Simulation summary

Formula & Symmetry & Functional & Result \\
\hline
tetragonal MnNi9Sn2 & P4/mmm, No. 123 & r2SCAN meta-GGA & unit cell volume (Z = 1) 145.6 Å³ \\
Li3SeF & Pm-3m & HSE06 hybrid DFT & cell volume (Z = 1) 62.02 Å³; volume per atom 12.40 Å³ \\
L12 TiPt3 & Pm-3m, No. 221 & r2SCAN meta-GGA & unit cell volume 60.64 Å³; number of atoms in the cell 4; volume per atom 15.16 Å³ \\
half-Heusler MgAuSn & - & DFT (PBE) & unit cell volume (Z = 4) 276.5 Å³ \\
elpasolite Cs2NaScBr6 & - & r2SCAN+rVV10 & volume of the conventional unit cell (Z = 4) 1323 Å³ \\
SnAt2 & P63mc & r2SCAN+rVV10 & cell volume V 257.1 Å³; number of formula units Z 2; volume per atom 42.84 Å³ \\
ZrAl3 & R-3m & DFT-LDA & volume of the unit cell (hexagonal axes, Z = 3) 197.1 Å³ \\
trigonal BaTeWO6 & P3, No. 143 & r2SCAN meta-GGA & cell volume (9 atoms) 146.6 Å³ \\